Simulation summary

Within MACE-MPA-0 (machine-learned potential), MgBi4O8 [P-1, no. 2] is found to have a lowest ω_opt(Γ) (< 0 if imaginary) of 46.46 cm-1. TlAgZrCl6 [P-31c, no. 163] was studied in r2SCAN+rVV10, where its valence-band hole effective mass within the ab plane equals 2.0 m₀ and its mh* (∥ c) equals 2.5 m₀. Within r2SCAN+rVV10, YScO3 (110) [Pnma] grown on WS2 (0001) [P63/mmc] is found to have an ideal work of separation of 0.39 J m⁻², a shortest interatomic distance across the interface of 2.99 Å and an interface dipole barrier of -0.16 eV. Within r²SCAN, Ba6Ag2O [P21/c] is found to have a bulk modulus B of 17 GPa. Within r2SCAN+rVV10, RbLiPbBr4 [P21/m, no. 11] is found to have an occupied Br 4p band center relative to the valence band maximum of -1.33 eV. thulium(III) hydride [P-3c1, no. 165] was studied in r2SCAN + SOC (remark: The undoped crystal's own electrons and holes change the coefficient by 10 μV/K or more up to 10¹⁹ per cm³ at 300 K, up to 10²⁰ at 600 K and up to 10²⁰ at 900 K, and the second set's often at heavier doping and lower temperature too. Those values hang on the gap, and on giving electrons and holes the same relaxation time. r2SCAN can close a real gap. In the DFT code and without spin-orbit coupling, HSE06 gives these bands a gap of 0.12 eV), where its intrinsic conductivity per unit relaxation time (σ/τ) at T = 300 K equals 3.7 ×10¹⁸ per Ω m s, its intrinsic conductivity per unit relaxation time (σ/τ) at T = 600 K equals 5.4 ×10¹⁸ per Ω m s and its intrinsic conductivity per unit relaxation time (σ/τ) at T = 900 K equals 7.3 ×10¹⁸ per Ω m s. Within r²SCAN, BaP3 [P21/c] (remark: doubtful) is found to have a reciprocal of the direction-averaged inverse hole effective mass of 0.822 m₀. Within r²SCAN, ScFeZn [Imma, no. 74] is found to have a C11 of 199 GPa, a C12 of 43.9 GPa, a C13 of 58.6 GPa, a C22 of 154 GPa, a C23 of 74.2 GPa and a C33 of 160 GPa. ScHf2Fe3(100) [P4/mmm, no. 123] (3 Fe termination above ScHf2) was studied in r²SCAN, where its work function φ equals 3.88 eV. Within r²SCAN, Y2Cu7Al12 [P-3] is found to have an avg. Bader charge (Y) of 1.67 e, an avg. Bader charge (Cu) of -2.67 e and an avg. Bader charge (Al) of 1.28 e. Within r2SCAN+U, CrZrVO6 [P42nm, no. 102] is found to have an electron eff. mass (ab plane) of 1.6 m₀ and an electron effective mass along the c axis of 1.7 m₀. Within r²SCAN, Y2ZnSi2 [C2/m, no. 12] is found to have a N_4d(EF) of Y in states/(eV·Y atom) of 0.91, a N_3d(EF) of Zn in states/(eV·Zn atom) of 0.018 and a N_3p(EF) of Si in states/(eV·Si atom) of 0.25. Within r²SCAN, Mg2Pd5Au2 [C2/m, no. 12] is found to have a cell volume per atom of 15.8 Å³ per atom. FeV2O6 [C2/c, no. 15] was studied in r2SCAN+U, where its formation energy per atom equals -2.19 eV atom⁻¹. In the lab, FeV2O6 (phase not stated) shows a formation enthalpy of -1899 kJ/mol (298 K). Within r2SCAN + SOC, Cs5H4Br [C2/m, no. 12] is found to have a r2SCAN band gap with spin-orbit coupling of 3.26 eV. HfAgSn2 [Pmma, no. 51] was studied in r²SCAN, where its net spin moment equals 0.00 μB/atom. CoNiCu2 [P3m1, no. 156] was studied in EAM (force field), where its single-crystal elastic constant C44 equals 52.79 GPa, its ν_VRH equals 0.303, its isotropic aggregate VP equals 5.056 km s⁻¹, its polycrystalline shear wave velocity equals 2.686 km s⁻¹ and its Debye temperature derived from elastic moduli equals 396.6 K. Rh5Ge [C2/m, no. 12] (6 GPa) was studied in rSCAN, where its density of states within about 0.2 eV of the Fermi energy equals 1.088 states/eV per atom. Within r²SCAN, the 193Ir Mössbauer spectrum of YbIr6Si4 [P-6m2] is found to have a mean IS (vs. metallic Ir) of -0.50 mm/s. Within the study of a defect (r2SCAN+rVV10, along one configuration coordinate), sulfur replacing chlorine (S_{Cl}) in Mg(ClO4)2·2H2O [C2/m, no. 12] is found to have a HR factor of the defect of 25.1 and a width of the acceptor-related luminescence band at room temperature of 0.982 eV. Within r²SCAN, MgZr2Ge2 [P4/mbm, no. 127] is found to have an absorption cross section per unit volume of a small sphere in water from 400 to 700 nm of 12 μm²/μm³ and an absorption cross section per unit volume of a small sphere in water from 700 to 1350 nm of 4.7 μm²/μm³. LaFeRhP2 [I-4m2, no. 119] was studied in r²SCAN, where its electric field gradient Vzz at Rh equals 3.28 ×10²¹ V/m², its asymmetry parameter of the electric field gradient at Rh equals 0.23, its electric field gradient Vzz at P equals 2.13 ×10²¹ V/m² and its asymmetry parameter of the electric field gradient at P equals 0.55. Within r²SCAN, OsSbS [P21/c, no. 14] is found to have a largest phonon frequency in the Brillouin zone of 430 cm-1, an arithmetic mean of the phonon frequencies of 224 cm-1, a Debye temperature from the mean phonon frequency of 429 K, a largest phonon band gap of 64 cm-1, a zero-point energy of 41.6 meV atom⁻¹ and a cV(298 K) of 0.195 J/g·K. HfAu2 [P6222] was studied in r²SCAN, where its net spin moment equals 0.00 μB/atom. Within PBEsol, CdZn4Se4Te [Cm, no. 8] is found to have a reciprocal of the direction-averaged inverse hole effective mass of 0.197 m₀, an isotropic shear modulus μ (Hill approximation) of 24.45 GPa, a VRH-averaged elastic modulus E of 64.37 GPa, a ν_VRH of 0.317 and an isotropic aggregate VP of 4.054 km s⁻¹. GaPSe4 [P222, no. 16] was studied in HSE06, where its theoretical energy gap equals 2.52 eV. Within HSE06, Mg on Al's site in La2ScAlO6 [P21/c] is found to have a transition level (+/-) above Ev of 0.49 eV and a transition level (+/-) below Ec of 5.42 eV. LaY2Ni4Ga2 [C2/m, no. 12] was studied in r²SCAN, where its electric field gradient Vzz at La equals -8.87 ×10²¹ V/m², its asymmetry parameter of the electric field gradient at La equals 0.31, its magnitude of the La quadrupole coupling constant equals 44.2 MHz, its highest La NQR frequency equals 9.38 MHz, its electric field gradient Vzz at Y equals 5.07 ×10²¹ V/m² and its asymmetry parameter of the electric field gradient at Y equals 0.55. Within PBEsol, Cu3Au3As2 [Fmmm] is found to have a reciprocal of the direction-averaged inverse hole effective mass of 0.449 m₀ and a highest Gamma-point phonon wavenumber of the calculated cell of 340.1 cm-1. Y4ScRu5 [P4/mmm, no. 123] was studied in r²SCAN, where its average imaginary part of the interband relative permittivity (800–2500 nm) equals 10. Within r²SCAN, BaNi3Ge2 [C2/m, no. 12] is found to have an occupation n_4p per Ge atom of 3.4 and an occupied Ge 4p band center relative to the Fermi level of -3.15 eV. KMo2O4 [P-1] (temperature: 900, bands: hse06, carriers: electrons, doping: 19) was studied in AMSET without the carriers' screening of phonons (r2SCAN's bands fitted to HSE06's, with spin-orbit coupling), where its AMSET-calculated electron mobility μe at 900 K equals 1 cm2/V·s, its electron drift mobility along the second-best axis at T = 900 K from AMSET equals 0.0 cm2/V·s, its relative contribution of polar optical phonons to electron scattering in the pure crystal at 900 K equals 95 %, its polar optical phonon scattering rate of electrons in the pure crystal at 900 K equals 720.3 per ps, its electron mobility at n = 10¹⁹ cm⁻³ and 900 K (AMSET) equals 1 cm2/V·s and its electrical conductivity σ calculated with AMSET for 10¹⁹ cm⁻³ electron doping at 900 K equals 1 S/cm.